First-principles data

compound, space group, method, mean bond length at the Hg site for 12-fold coordination [angstrom]
Zr8Au4ZnHg3, Immm, PBEsol, 3.026